Calculated properties

The (01-18) surface of Zr4CN3 (R-3m) was studied in BEEF-vdW, on RPBE's structures, where its adsorption energy of CO by BEEF-vdW equals -0.63 eV.